DFT results

Pd$_6$PtZn (space group Fm-3m, no. 225) was studied in r2SCAN, where its orbital-resolved DOS at E$_F$ for Pd 4d (eV⁻¹ per Pd atom) equals 1.46, its orbital-resolved DOS at E$_F$ for Pt 5d (eV⁻¹ per Pt atom) equals 1.70 and its orbital-resolved DOS at E$_F$ for Zn 3d (eV⁻¹ per Zn atom) equals 0.005.
Ni$_6$Sc$_5$Y (space group Cmmm, no. 65) was studied in r2SCAN, where its orbital-resolved DOS at E$_F$ for Y 4d (eV⁻¹ per Y atom) equals 0.55, its orbital-resolved DOS at E$_F$ for Sc 3d (eV⁻¹ per Sc atom) equals 0.55 and its orbital-resolved DOS at E$_F$ for Ni 3d (eV⁻¹ per Ni atom) equals 0.44.
Within r2SCAN, Co$_4$CuGa$_{11}$ (space group P2/m, no. 10) is found to have an orbital-resolved DOS at E$_F$ for Co 3d (eV⁻¹ per Co atom) of 0.65, an orbital-resolved DOS at E$_F$ for Cu 3d (eV⁻¹ per Cu atom) of 0.052, an orbital-resolved DOS at E$_F$ for Ga 4s (eV⁻¹ per Ga atom) of 0.020 and an orbital-resolved DOS at E$_F$ for Ga 4p (eV⁻¹ per Ga atom) of 0.15.
Ba4Mg3In (space group P4/mmm) was studied in r2SCAN, where its orbital-resolved DOS at E$_F$ for Ba 5d (eV⁻¹ per Ba atom) equals 0.90, its orbital-resolved DOS at E$_F$ for In 5s (eV⁻¹ per In atom) equals 0.039 and its orbital-resolved DOS at E$_F$ for In 5p (eV⁻¹ per In atom) equals 0.92.
Pd$_4$PtSc (space group Cmmm, no. 65) was studied in r2SCAN, where its orbital-resolved DOS at E$_F$ for Sc 3d (eV⁻¹ per Sc atom) equals 0.16, its orbital-resolved DOS at E$_F$ for Pd 4d (eV⁻¹ per Pd atom) equals 0.91 and its orbital-resolved DOS at E$_F$ for Pt 5d (eV⁻¹ per Pt atom) equals 1.04.
Within r2SCAN, La2Pd2AsP (space group P-6m2) is found to have an orbital-resolved DOS at E$_F$ for La 5d (eV⁻¹ per La atom) of 0.27, an orbital-resolved DOS at E$_F$ for La 4f (eV⁻¹ per La atom) of 0.023, an orbital-resolved DOS at E$_F$ for Pd 4d (eV⁻¹ per Pd atom) of 0.033, an orbital-resolved DOS at E$_F$ for As 4s (eV⁻¹ per As atom) of 0.002, an orbital-resolved DOS at E$_F$ for As 4p (eV⁻¹ per As atom) of 0.061 and an orbital-resolved DOS at E$_F$ for P 3p (eV⁻¹ per P atom) of 0.055.
Zr2PSe2 (space group R-3m) was studied in r2SCAN+rVV10, where its orbital-resolved DOS at E$_F$ for Zr 4d (eV⁻¹ per Zr atom) equals 0.51, its orbital-resolved DOS at E$_F$ for P 3p (eV⁻¹ per P atom) equals 0.076 and its orbital-resolved DOS at E$_F$ for Se 4p (eV⁻¹ per Se atom) equals 0.16.
Within r2SCAN, Fe$_2$PdRh$_6$ (space group C2/m, no. 12) is found to have an orbital-resolved DOS at E$_F$ for Fe 3d (eV⁻¹ per Fe atom) of 0.53, an orbital-resolved DOS at E$_F$ for Rh 4d (eV⁻¹ per Rh atom) of 1.15 and an orbital-resolved DOS at E$_F$ for Pd 4d (eV⁻¹ per Pd atom) of 0.74.
Within r2SCAN+rVV10, Se$_3$Te$_4$Y$_8$Zn (space group R-3m, no. 166) is found to have an orbital-resolved DOS at E$_F$ for Y 4d (eV⁻¹ per Y atom) of 0.76, an orbital-resolved DOS at E$_F$ for Zn 3d (eV⁻¹ per Zn atom) of 0.020, an orbital-resolved DOS at E$_F$ for Te 5s (eV⁻¹ per Te atom) of 0.005, an orbital-resolved DOS at E$_F$ for Te 5p (eV⁻¹ per Te atom) of 0.12 and an orbital-resolved DOS at E$_F$ for Se 4p (eV⁻¹ per Se atom) of 0.056.
Within r2SCAN, ScHf2Ni9 (space group R-3m) is found to have an orbital-resolved DOS at E$_F$ for Sc 3d (eV⁻¹ per Sc atom) of 0.41, an orbital-resolved DOS at E$_F$ for Hf 5d (eV⁻¹ per Hf atom) of 0.44 and an orbital-resolved DOS at E$_F$ for Ni 3d (eV⁻¹ per Ni atom) of 0.81.
CoPt$_3$Sc$_2$Si$_4$ (space group P-4m2, no. 115) was studied in r2SCAN, where its orbital-resolved DOS at E$_F$ for Sc 3d (eV⁻¹ per Sc atom) equals 0.83, its orbital-resolved DOS at E$_F$ for Co 3d (eV⁻¹ per Co atom) equals 0.56, its orbital-resolved DOS at E$_F$ for Pt 5d (eV⁻¹ per Pt atom) equals 0.17 and its orbital-resolved DOS at E$_F$ for Si 3p (eV⁻¹ per Si atom) equals 0.26.
CoGa$_2$Sr (space group Cmcm, no. 63) was studied in r2SCAN, where its orbital-resolved DOS at E$_F$ for Sr 4d (eV⁻¹ per Sr atom) equals 0.37, its orbital-resolved DOS at E$_F$ for Co 3d (eV⁻¹ per Co atom) equals 0.85, its orbital-resolved DOS at E$_F$ for Ga 4s (eV⁻¹ per Ga atom) equals 0.029 and its orbital-resolved DOS at E$_F$ for Ga 4p (eV⁻¹ per Ga atom) equals 0.34.
Within r2SCAN+U, CdF$_6$MoTl$_2$ (space group Fm-3m, no. 225) is found to have an orbital-resolved DOS at E$_F$ for Tl 6s (eV⁻¹ per Tl atom) of 0.026, an orbital-resolved DOS at E$_F$ for Tl 6p (eV⁻¹ per Tl atom) of 0.28, an orbital-resolved DOS at E$_F$ for Cd 4d (eV⁻¹ per Cd atom) of 0.00, an orbital-resolved DOS at E$_F$ for Mo 4d (eV⁻¹ per Mo atom) of 0.13 and an orbital-resolved DOS at E$_F$ for F 2p (eV⁻¹ per F atom) of 0.023.
Within r2SCAN, Fe$_3$Zn$_5$ (space group Cmmm, no. 65) is found to have an orbital-resolved DOS at E$_F$ for Fe 3d (eV⁻¹ per Fe atom) of 0.52 and an orbital-resolved DOS at E$_F$ for Zn 3d (eV⁻¹ per Zn atom) of 0.009.
CaCu$_4$Ni$_2$ (space group I4/mmm, no. 139) was studied in r2SCAN, where its orbital-resolved DOS at E$_F$ for Ca 3d (eV⁻¹ per Ca atom) equals 0.30, its orbital-resolved DOS at E$_F$ for Ni 3d (eV⁻¹ per Ni atom) equals 0.92 and its orbital-resolved DOS at E$_F$ for Cu 3d (eV⁻¹ per Cu atom) equals 0.11.
GeHf$_2$NiSi (space group C2/m, no. 12) was studied in r2SCAN, where its orbital-resolved DOS at E$_F$ for Hf 5d (eV⁻¹ per Hf atom) equals 0.88, its orbital-resolved DOS at E$_F$ for Ni 3d (eV⁻¹ per Ni atom) equals 0.52, its orbital-resolved DOS at E$_F$ for Ge 4s (eV⁻¹ per Ge atom) equals 0.007, its orbital-resolved DOS at E$_F$ for Ge 4p (eV⁻¹ per Ge atom) equals 0.13 and its orbital-resolved DOS at E$_F$ for Si 3p (eV⁻¹ per Si atom) equals 0.14.